{"formula": "NiCu2Al", "sg": "#123", "xc": "DFT-r2SCAN", "lowest zone-center optical phonon frequency (negative if imaginary) [1/cm]": 186.8, "average linear CTE at 300 K [ppm/°C]": 12.64, "overall Grueneisen parameter (T = 300 K)": 1.917, "constant-pressure heat capacity (Cp) at 300 K [J/(mol K)]": 94.76, "entropy (298.15 K) [J/(mol K)]": 113.84}
{"formula": "AgBiSBr2", "sg": "#63", "xc": "DFT-PBEsol", "lowest zone-center optical phonon frequency (negative if imaginary) [1/cm]": 31.50, "average linear CTE at 300 K [ppm/°C]": 21.39, "overall Grueneisen parameter (T = 300 K)": 1.758, "constant-pressure heat capacity (Cp) at 300 K [J/(mol K)]": 124.50, "entropy (298.15 K) [J/(mol K)]": 226.45}
{"formula": "CdZn2S3", "sg": "I-4m2", "xc": "DFT-PBEsol", "lowest zone-center optical phonon frequency (negative if imaginary) [1/cm]": 60.02, "average linear CTE at 300 K [ppm/°C]": 5.858, "overall Grueneisen parameter (T = 300 K)": 0.708, "constant-pressure heat capacity (Cp) at 300 K [J/(mol K)]": 136.92, "entropy (298.15 K) [J/(mol K)]": 190.26}
{"formula": "L12 ZrAl3", "xc": "PET-OMAD-S (machine-learned potential)", "lowest zone-center optical phonon frequency (negative if imaginary) [1/cm]": 205.3, "average linear CTE at 300 K [ppm/°C]": 14.47, "overall Grueneisen parameter (T = 300 K)": 1.870, "constant-pressure heat capacity (Cp) at 300 K [J/(mol K)]": 92.28, "entropy (298.15 K) [J/(mol K)]": 104.04, "lab value": "ZrAl3 (tetragonal, I4/mmm): linear thermal expansion coefficient 12.1 10⁻⁶/K"}
{"formula": "TaNiCuAl", "sg": "#216", "xc": "DFT-r2SCAN", "lowest zone-center optical phonon frequency (negative if imaginary) [1/cm]": 147.5, "average linear CTE at 300 K [ppm/°C]": 9.230, "overall Grueneisen parameter (T = 300 K)": 1.841, "constant-pressure heat capacity (Cp) at 300 K [J/(mol K)]": 95.60, "entropy (298.15 K) [J/(mol K)]": 133.88}
{"formula": "VRuRhPt", "sg": "#47", "xc": "PET-OMAD-S (machine-learned potential)", "lowest zone-center optical phonon frequency (negative if imaginary) [1/cm]": 87.30, "average linear CTE at 300 K [ppm/°C]": 8.458, "overall Grueneisen parameter (T = 300 K)": 2.436, "constant-pressure heat capacity (Cp) at 300 K [J/(mol K)]": 95.44, "entropy (298.15 K) [J/(mol K)]": 124.24}
{"formula": "Si2GeSn", "sg": "#115", "xc": "DFT-PBEsol", "lowest zone-center optical phonon frequency (negative if imaginary) [1/cm]": 72.57, "average linear CTE at 300 K [ppm/°C]": 4.195, "linear thermal expansivity normal to the c-axis at 300 K [ppm/°C]": 4.112, "linear thermal expansivity along c at 300 K [ppm/°C]": 4.362, "overall Grueneisen parameter (T = 300 K)": 0.573, "constant-pressure heat capacity (Cp) at 300 K [J/(mol K)]": 88.40}
{"formula": "wurtzite BeO", "sg": "#186", "xc": "DFT-r2SCAN", "lowest zone-center optical phonon frequency (negative if imaginary) [1/cm]": 338.4, "linear thermal expansivity normal to the c-axis at 300 K [ppm/°C]": 4.692, "linear thermal expansivity along c at 300 K [ppm/°C]": 4.312, "constant-pressure heat capacity (Cp) at 300 K [J/(mol K)]": 25.76, "entropy (298.15 K) [J/(mol K)]": 13.820, "lab value": "linear thermal expansion coefficient 8.5 10⁻⁶/K (hexagonal, single crystal, in the basal plane, 293 to 1073 K), linear thermal expansion coefficient 7.8 10⁻⁶/K (along c, 301 to 1022 K), heat capacity 25.56 J/(mol K) (298 K), standard entropy 13.77 J/(mol K) (bromellite, 298 K)"}